Simulation summary

| Compound | Symmetry | System | Method | Remark | Result |
|---|---|---|---|---|---|
| tetragonal MnPd₁₄Sn | P4/mmm | - | DFT-r2SCAN | - | normalized volume derivative of the magnetic moment, (V/M)(dM/dV) 0.97; bulk modulus B 174 GPa |
| orthorhombic HgCd₃Te₄ | Amm2 | - | DFT-r2SCAN | - | density 6.162 g cm⁻³; average nearest-neighbour interatomic distance 2.839 Å; cell parameter a 4.644 Å; length of lattice vector b 9.279 Å; lattice parameter c 13.11 Å; average distance from the Hg site to its 4 nearest neighbors 2.848 Å |
| Eu2IrGa3 | P63/mmc | - | DFT-r2SCAN | - | europium phonon band centre 91 cm^-1; iridium phonon band centre 97 cm^-1; gallium phonon band centre 146 cm^-1 |
| tetragonal Ag₂NiF₆ | P4₂/mnm | - | r2SCAN+U | - | net magnetization 0.00 μB/atom |
| tetragonal BaAu₂F₈ | I422 | - | DFT-r2SCAN | - | E_hull 23 meV per atom; atomisation energy per atom 3.53 eV per atom; density 5.61 g cm⁻³; formation energy per atom including spin-orbit coupling -2.103 eV per atom |
| α-BaCu₂Se₂ | - | Br atom occupying a Se lattice site, crystallographic site 4c, frac. coords. [0.34, 0.25, 0.46] | DFT-HSE06 | further charges may be stable | (+1/0) level relative to the valence band maximum 1.68 eV; (+1/0) level's depth below the conduction band minimum 0.01 eV |
| monoclinic Y₂Ni₂Ga | C2/c | - | DFT-r2SCAN | - | width of the hyperbolic region 0.00 eV; avg. Im ε_inter for λ from 800 to 2500 nm 42 |
| rhombohedral ZnCdSe₂ | R3m | - | DFT-PBEsol | - | Hill-averaged shear modulus G_H 19.57 GPa; VRH-averaged elastic modulus E 52.69 GPa; single-crystal elastic constant C11 86.17 GPa; single-crystal elastic constant C12 41.32 GPa; single-crystal elastic constant C13 39.22 GPa |